According to PBE+U, Pd₄Mn₃O₆F₆ (I4̄3m) (remark: another spin order may be lower) has a magnetic moment per formula unit of 7.85 μB. At the r2SCAN+rVV10 level, VOCl₂ (C2/c) shows a total magnetic moment per formula unit of 0.00 μB. According to r2SCAN+rVV10, HfBF (P-3m1) has a magnetic moment of 0.00 μB per formula unit. At the HSE06 level, MnNBr (P6̄m2) (remark: not the ground state) shows a magnetic moment per formula unit of 4.00 μB. At the r²SCAN level, Ni₉LiO₁₀ (P1̄) shows a net moment per formula unit of 1.0 μB. At the r²SCAN level, CsMnAs (P4/nmm) shows a net magnetic moment of 0.00 μB/formula unit. According to r²SCAN, PtTe5 (P2/m) has a total magnetic moment of 0.00 μB per formula unit. According to r²SCAN, SrCa3Ni2Ir2O12 (Pnn2) has a total magnetic moment of 0.00 μB/formula unit.